Simulation summary

compound & symmetry & functional & remark & result \\
\hline
TaMnSe$_2$Te$_2$ & P$\bar{6}$m2, hexagonal & rVV10 & not the ground state & unit cell volume (6 atoms) 146.7 Å³ \\
RhTi7 & Fm-3m & DFT-r2SCAN & - & unit cell volume (Z = 4) 531.1 Å³; volume per atom 16.60 Å³ \\
SnAg$_2$BaO$_4$ & I222, orthorhombic & SevenNet-0 (machine-learned potential) & - & unit cell volume 275.6 Å³; number of atoms in the cell 16; volume per atom 17.22 Å³ \\
MgBeSe2 & P3m1 & DFT-PBEsol & - & unit cell volume 85.31 Å³; number of formula units Z 1 \\
Co$_2$Cr$_2$C & R$\bar{3}$m, rhombohedral & DFT-PBEsol & - & unit cell volume (hexagonal axes) 148.4 Å³; number of atoms in the cell 15 \\
AlGa$_5$As$_6$ & P3m1, trigonal & DFT-PBE & - & unit cell volume 284.6 Å³; number of formula units Z 1 \\
Zn$_2$OS & P2$_1$, monoclinic & r²SCAN+rVV10 & - & unit cell volume (80 atoms) 1252 Å³ \\
isoferroplatinum (FePt$_3$) & - & DFT-PBE & not the ground state & unit cell volume (Z = 1) 59.84 Å³ \\
Fe2Co2Pd & R3m & DFT-PBEsol & - & unit cell volume (hexagonal axes) 176.8 Å³; number of atoms in the cell 15 \\
double perovskite Pb$_2$MgTeO$_6$ & Fm$\bar{3}$m, cubic & SevenNet-l3i5 (machine-learned potential) & - & unit cell volume 526.5 Å³; number of formula units Z 4; volume per atom 13.16 Å³ \\
ZnCu$_2$SiS$_2$Te$_2$ & Fmm2, orthorhombic & DFT (LDA) & - & unit cell volume 669.2 Å³; number of formula units Z 4 \\
NiPt$_2$Fe & P4/mmm, tetragonal & DFT-PBEsol & - & unit cell volume 52.78 Å³; number of atoms in the cell 4 \\
SnRuMg$_2$ & P6$_3$/mmc, hexagonal & MACE-MPA-0 (machine-learned potential) & - & unit cell volume 158.2 Å³; number of formula units Z 2; volume per atom 19.78 Å³ \\
cubic sodium sulfide & - & PBE+D4 & - & unit cell volume 275.6 Å³; number of atoms in the cell 12; volume per atom 22.97 Å³ \\
FeCu$_2$I$_4$ & I$\bar{4}$2m, tetragonal & r²SCAN+U & - & unit cell volume 450.7 Å³; number of formula units Z 2 \\
GeSiC$_3$ & R3m, rhombohedral & rev-vdW-DF2 & - & unit cell volume (hexagonal axes) 317.1 Å³; number of atoms in the cell 30 \\
RbNaClI & P4mm & DFT-PBEsol & - & unit cell volume (4 atoms) 147.3 Å³; volume per atom 36.83 Å³ \\
CuPbO$_2$ & P4/mmm, tetragonal & AM05 & - & unit cell volume 53.78 Å³; number of formula units Z 1 \\
Sn$_3$PtRu$_2$Mg$_3$ & P$\bar{6}$2m, hexagonal & DFT-PBEsol & - & unit cell volume 157.4 Å³; number of formula units Z 1 \\
TaReO6 & C2/m & r²SCAN+rVV10 & - & unit cell volume (32 atoms) 455.0 Å³ \\
AlScN$_2$ & Cm, monoclinic & PET-OMAD-S (machine-learned potential) & - & unit cell volume 280.8 Å³; number of formula units Z 6 \\
AlCu & Cm, monoclinic & DFT-r2SCAN & - & unit cell volume 157.4 Å³; number of formula units Z 6 \\
MnP-type iridium monosilicide & - & DFT-PBEsol & - & unit cell volume (Z = 4) 112.3 Å³ \\
SnMg$_2$SiN$_4$ & I$\bar{4}$2m, tetragonal & DFT-r2SCAN & - & unit cell volume 193.0 Å³; number of formula units Z 2 \\